Computed values

* Ca<sub>3</sub>Mg<sub>2</sub>Ni<sub>2</sub>As<sub>4</sub> (#164): r2SCAN meta-GGA Ni 3d electron count per atom (filled states) 9.0, mean energy of the filled nickel 3d states measured from the Fermi level -1.34 eV, As 4s electron count per atom (filled states) 1.7, mean energy of the filled arsenic 4s states measured from the Fermi level -10.76 eV, As 4p electron count per atom (filled states) 4.7, mean energy of the filled arsenic 4p states measured from the Fermi level -2.65 eV
* Mn<sub>4</sub>Co<sub>2</sub>GeSi (#115): r2SCAN meta-GGA Mn 3d electron count per atom (filled states) 5.8, mean energy of the filled manganese 3d states measured from the Fermi level -3.12 eV, Co 3d electron count per atom (filled states) 8.0, mean energy of the filled cobalt 3d states measured from the Fermi level -2.12 eV, Ge 4s electron count per atom (filled states) 1.5, mean energy of the filled germanium 4s states measured from the Fermi level -10.13 eV
* Nb<sub>2</sub>Ir<sub>2</sub>GaSb (#122): r2SCAN meta-GGA Ga 4p electron count per atom (filled states) 2.4, band center ε_4p − E<sub>VBM</sub> of occupied Ga states -2.46 eV, Sb 5s electron count per atom (filled states) 1.5, band center ε_5s − E<sub>VBM</sub> of occupied Sb states -10.47 eV, Sb 5p electron count per atom (filled states) 3.4, band center ε_5p − E<sub>VBM</sub> of occupied Sb states -4.01 eV
* Mn2CrGa (P4/mmm): r2SCAN meta-GGA Mn 3d electron count per atom (filled states) 5.6, mean energy of the filled manganese 3d states measured from the Fermi level -3.45 eV, Cr 3d electron count per atom (filled states) 5.0, mean energy of the filled chromium 3d states measured from the Fermi level -2.65 eV, Ga 4s electron count per atom (filled states) 1.3, mean energy of the filled gallium 4s states measured from the Fermi level -7.22 eV
* SrRh<sub>3</sub>BAs (#63): r2SCAN meta-GGA Rh 4d electron count per atom (filled states) 8.4, mean energy of the filled rhodium 4d states measured from the Fermi level -2.65 eV, B 2p electron count per atom (filled states) 2.3, mean energy of the filled boron 2p states measured from the Fermi level -4.53 eV, As 4s electron count per atom (filled states) 1.6, mean energy of the filled arsenic 4s states measured from the Fermi level -12.11 eV
* La<sub>4</sub>SiBiSe<sub>2</sub> (#10): r2SCAN+rVV10 Bi 6s electron count per atom (filled states) 1.5, mean energy of the filled bismuth 6s states measured from the Fermi level -10.68 eV, Bi 6p electron count per atom (filled states) 3.6, mean energy of the filled bismuth 6p states measured from the Fermi level -2.12 eV, Se 4p electron count per atom (filled states) 4.6, mean energy of the filled selenium 4p states measured from the Fermi level -4.02 eV
* BaGaF<sub>5</sub> (#19): r2SCAN meta-GGA Ba 5p electron count per atom (filled states) 5.9, band center ε_5p − E<sub>VBM</sub> of occupied Ba states -8.18 eV, Ga 4s electron count per atom (filled states) 0.4, band center ε_4s − E<sub>VBM</sub> of occupied Ga states -4.77 eV, Ga 4p electron count per atom (filled states) 0.6, band center ε_4p − E<sub>VBM</sub> of occupied Ga states -2.83 eV
* C<sub>6</sub>H<sub>16</sub>Br<sub>4</sub>CuN<sub>2</sub> (#2): r2SCAN+rVV10 N 2p electron count per atom (filled states) 3.5, band center ε_2p − E<sub>VBM</sub> of occupied N states -7.92 eV, H 1s electron count per atom (filled states) 0.6, band center ε_1s − E<sub>VBM</sub> of occupied H states -5.61 eV, Cu 3d electron count per atom (filled states) 9.4, band center ε_3d − E<sub>VBM</sub> of occupied Cu states -1.98 eV